First-principles data

Crystal & Space group & System & Theory & Remark & Result \\
\hline
SrSnSi$_{3}$O$_{9}$ & P-6c2, hexagonal & small electron polaron & r²SCAN & - & trapping energy 0.42 eV; level below conduction band 2.21 eV; distortion energy 1.79 eV; hopping barrier 0.40 eV \\
Ba$_{2}$Sn & Pnma, orthorhombic & small electron polaron & r²SCAN & no self-trapped carrier was found & trapping energy 0.00 eV \\
AuOF & R-3 & self-trapped hole & r²SCAN & - & trapping energy 0.13 eV; level above valence band 0.45 eV; distortion energy 0.32 eV; hopping barrier 0.05 eV \\
beta-thorium tetrachloride & - & small electron polaron & r²SCAN+rVV10 & - & trapping energy 0.61 eV; level below conduction band 1.33 eV; distortion energy 0.72 eV; hopping barrier 0.18 eV \\
Y3Au3Bi4 & I-43d & self-trapped hole & r²SCAN+rVV10 & no self-trapped carrier was found & trapping energy 0.00 eV \\
YOF & Pnma & self-trapped electron & r²SCAN & - & trapping energy 0.69 eV; level below conduction band 2.12 eV; distortion energy 1.43 eV; hopping barrier 0.32 eV \\
SrAu$_{2}$SnSe$_{4}$ & I222, orthorhombic & small electron polaron & r²SCAN+rVV10 & - & trapping energy 0.22 eV; level below conduction band 0.78 eV; distortion energy 0.56 eV \\
Ge$_{3}$O$_{4}$ & P4$_{2}$/mbc, tetragonal & small electron polaron & r²SCAN & - & trapping energy 0.01 eV; level below conduction band 1.60 eV; distortion energy 1.59 eV \\